r²SCAN gives Sr3CoON2 (P4/mmm) (600 K) a lattice thermal conductivity within one 100 nm grain (a) of 2.1 W/(m K), a lattice thermal conductivity within one 100 nm grain (b) of 2.1 W/(m K) and a lattice thermal conductivity within one 100 nm grain (c) of 2.4 W/(m K). r²SCAN gives strontium lanthanum tantalum nitride (SrLa2Ta2N6) (I4/mmm) (600 K) a lattice thermal conductivity within one 100 nm grain (a) of 3.1 W/(m K), a lattice thermal conductivity within one 100 nm grain (b) of 3.1 W/(m K) and a lattice thermal conductivity within one 100 nm grain (c) of 1.2 W/(m K). r2SCAN+rVV10 predicts that AlSiSe (R-3m) (at 300 K) has a lattice thermal conductivity within one 100 nm grain (a) of 17 W/(m K), a lattice thermal conductivity within one 100 nm grain (b) of 17 W/(m K) and a lattice thermal conductivity within one 100 nm grain (c) of 0.94 W/(m K). r²SCAN gives Ce3CuSiS7 (P63) (at 600 K) a lattice thermal conductivity within one 100 nm grain (a) of 0.86 W/(m K), a lattice thermal conductivity within one 100 nm grain (b) of 0.86 W/(m K) and a lattice thermal conductivity within one 100 nm grain (c) of 1.1 W/(m K). r²SCAN predicts that titanite-type NaTiO(PO4) (300 K) has a lattice thermal conductivity within one 100 nm grain (a) of 2.2 W/(m K), a lattice thermal conductivity within one 100 nm grain (b) of 2.2 W/(m K) and a lattice thermal conductivity within one 100 nm grain (c) of 2.6 W/(m K). r²SCAN gives CaMn2As2 (P-3m1) (at 600 K) a lattice thermal conductivity within one 100 nm grain (a) of 2.8 W/(m K), a lattice thermal conductivity within one 100 nm grain (b) of 2.8 W/(m K) and a lattice thermal conductivity within one 100 nm grain (c) of 1.9 W/(m K). r2SCAN+rVV10 gives BaMg2Bi2 intermetallic (P-3m1) (300 K) a lattice thermal conductivity within one 100 nm grain (a) of 4.7 W/(m K), a lattice thermal conductivity within one 100 nm grain (b) of 4.7 W/(m K) and a lattice thermal conductivity within one 100 nm grain (c) of 4.4 W/(m K). r2SCAN+U gives calcium magnesium vanadium oxide (CaMg6VO8) (P4/mmm) (300 K) a lattice thermal conductivity within one 100 nm grain (a) of 11 W/(m K), a lattice thermal conductivity within one 100 nm grain (b) of 11 W/(m K) and a lattice thermal conductivity within one 100 nm grain (c) of 8.6 W/(m K). r²SCAN predicts that gallium niobium oxide (GaNbO4) (P2/c) (300 K) has a lattice thermal conductivity within one 100 nm grain (a) of 5.7 W/(m K), a lattice thermal conductivity within one 100 nm grain (b) of 3.8 W/(m K) and a lattice thermal conductivity within one 100 nm grain (c) of 6.8 W/(m K). r²SCAN gives MgSO4 (Pnma) (300 K) a lattice thermal conductivity within one 100 nm grain (a) of 3.5 W/(m K), a lattice thermal conductivity within one 100 nm grain (b) of 4.6 W/(m K) and a lattice thermal conductivity within one 100 nm grain (c) of 4.1 W/(m K). r2SCAN+rVV10 predicts that Ba2SnSe2S2 (P2_1/m) (300 K) has a lattice thermal conductivity within one 100 nm grain (a) of 0.53 W/(m K), a lattice thermal conductivity within one 100 nm grain (b) of 0.57 W/(m K) and a lattice thermal conductivity within one 100 nm grain (c) of 0.64 W/(m K). r²SCAN predicts that strontium manganese sulfide (SrMn2S4) (Fdd2) (600 K) has a lattice thermal conductivity within one 100 nm grain (a) of 1.3 W/(m K), a lattice thermal conductivity within one 100 nm grain (b) of 0.84 W/(m K) and a lattice thermal conductivity within one 100 nm grain (c) of 0.96 W/(m K). r2SCAN+U predicts that ScVSbO6 (C2/c) (300 K) has a lattice thermal conductivity within one 100 nm grain (a) of 5.1 W/(m K), a lattice thermal conductivity within one 100 nm grain (b) of 4.1 W/(m K) and a lattice thermal conductivity within one 100 nm grain (c) of 3.6 W/(m K). r2SCAN+rVV10 gives AcSI (R-3m) (600 K) a lattice thermal conductivity within one 100 nm grain (a) of 1.5 W/(m K), a lattice thermal conductivity within one 100 nm grain (b) of 1.5 W/(m K) and a lattice thermal conductivity within one 100 nm grain (c) of 0.27 W/(m K). r2SCAN+rVV10 gives BaCaMgSbAs (Cmc2_1) (300 K) a lattice thermal conductivity within one 100 nm grain (a) of 1.8 W/(m K), a lattice thermal conductivity within one 100 nm grain (b) of 1.0 W/(m K) and a lattice thermal conductivity within one 100 nm grain (c) of 1.7 W/(m K). r²SCAN gives Sm2TiO5 (Pnma) (at 300 K) a lattice thermal conductivity within one 100 nm grain (a) of 2.9 W/(m K), a lattice thermal conductivity within one 100 nm grain (b) of 5.9 W/(m K) and a lattice thermal conductivity within one 100 nm grain (c) of 2.8 W/(m K). r²SCAN gives Zn5In2S8 (I-4m2) (at 300 K) a lattice thermal conductivity within one 100 nm grain (a) of 4.0 W/(m K), a lattice thermal conductivity within one 100 nm grain (b) of 4.0 W/(m K) and a lattice thermal conductivity within one 100 nm grain (c) of 4.2 W/(m K). r²SCAN gives iridium phosphide (IrP2) (P2_1/c) (600 K) a lattice thermal conductivity within one 100 nm grain (a) of 9.8 W/(m K), a lattice thermal conductivity within one 100 nm grain (b) of 12 W/(m K) and a lattice thermal conductivity within one 100 nm grain (c) of 11 W/(m K). r²SCAN predicts that olivine-type NaHoGeO4 (600 K) has a lattice thermal conductivity within one 100 nm grain (a) of 1.7 W/(m K), a lattice thermal conductivity within one 100 nm grain (b) of 2.4 W/(m K) and a lattice thermal conductivity within one 100 nm grain (c) of 1.8 W/(m K). r2SCAN+rVV10 predicts that GaGeS (R-3m) (600 K) has a lattice thermal conductivity within one 100 nm grain (a) of 6.9 W/(m K), a lattice thermal conductivity within one 100 nm grain (b) of 6.9 W/(m K) and a lattice thermal conductivity within one 100 nm grain (c) of 0.61 W/(m K). r²SCAN gives Ca2SeS (P4/mmm) (at 600 K) a lattice thermal conductivity within one 100 nm grain (a) of 4.2 W/(m K), a lattice thermal conductivity within one 100 nm grain (b) of 4.2 W/(m K) and a lattice thermal conductivity within one 100 nm grain (c) of 3.4 W/(m K). r²SCAN predicts that Ca2NiN2 (I4/mmm) (at 600 K) has a lattice thermal conductivity within one 100 nm grain (a) of 4.5 W/(m K), a lattice thermal conductivity within one 100 nm grain (b) of 4.5 W/(m K) and a lattice thermal conductivity within one 100 nm grain (c) of 7.0 W/(m K). r2SCAN+rVV10 predicts that bismuth manganese selenide (BiMnSe3) (P2_1/m) (300 K) (remark: metallic, and in good metals electrons carry most of the heat; the lattice part leaves out scattering by electrons, so may be too high) has a lattice thermal conductivity within one 100 nm grain (a) of 0.47 W/(m K), a lattice thermal conductivity within one 100 nm grain (b) of 0.89 W/(m K) and a lattice thermal conductivity within one 100 nm grain (c) of 0.52 W/(m K). r²SCAN gives YAlTeO6 (P-31c) (at 300 K) a lattice thermal conductivity within one 100 nm grain (a) of 7.9 W/(m K), a lattice thermal conductivity within one 100 nm grain (b) of 7.9 W/(m K) and a lattice thermal conductivity within one 100 nm grain (c) of 6.1 W/(m K). r2SCAN+rVV10 predicts that Ba4OI6 (P6_3mc) (300 K) has a lattice thermal conductivity within one 100 nm grain (a) of 0.47 W/(m K), a lattice thermal conductivity within one 100 nm grain (b) of 0.47 W/(m K) and a lattice thermal conductivity within one 100 nm grain (c) of 0.46 W/(m K). r2SCAN+rVV10 predicts that As2Te2S (P-1) (600 K) has a lattice thermal conductivity within one 100 nm grain (a) of 0.44 W/(m K), a lattice thermal conductivity within one 100 nm grain (b) of 0.54 W/(m K) and a lattice thermal conductivity within one 100 nm grain (c) of 0.34 W/(m K). r2SCAN+rVV10 gives Ca4SbNTe (Cmcm) (at 600 K) a lattice thermal conductivity within one 100 nm grain (a) of 1.9 W/(m K), a lattice thermal conductivity within one 100 nm grain (b) of 0.87 W/(m K) and a lattice thermal conductivity within one 100 nm grain (c) of 1.9 W/(m K). r²SCAN gives β-LaS2 (600 K) a lattice thermal conductivity within one 100 nm grain (a) of 1.3 W/(m K), a lattice thermal conductivity within one 100 nm grain (b) of 1.1 W/(m K) and a lattice thermal conductivity within one 100 nm grain (c) of 1.3 W/(m K). r²SCAN predicts that BaLaON (Pca21) (at 600 K) has a lattice thermal conductivity within one 100 nm grain (a) of 2.0 W/(m K), a lattice thermal conductivity within one 100 nm grain (b) of 1.5 W/(m K) and a lattice thermal conductivity within one 100 nm grain (c) of 3.6 W/(m K). r2SCAN+rVV10 predicts that CsI2Br (Pnma) (300 K) has a lattice thermal conductivity within one 100 nm grain (a) of 0.32 W/(m K), a lattice thermal conductivity within one 100 nm grain (b) of 0.29 W/(m K) and a lattice thermal conductivity within one 100 nm grain (c) of 0.30 W/(m K). r²SCAN predicts that Mg2InPN4 (Pmn2_1) (300 K) has a lattice thermal conductivity within one 100 nm grain (a) of 12 W/(m K), a lattice thermal conductivity within one 100 nm grain (b) of 7.2 W/(m K) and a lattice thermal conductivity within one 100 nm grain (c) of 9.8 W/(m K). r²SCAN predicts that calcium palladium platinum oxide (CaPdPt2O6) (Cmmm) (300 K) has a lattice thermal conductivity within one 100 nm grain (a) of 16 W/(m K), a lattice thermal conductivity within one 100 nm grain (b) of 12 W/(m K) and a lattice thermal conductivity within one 100 nm grain (c) of 27 W/(m K).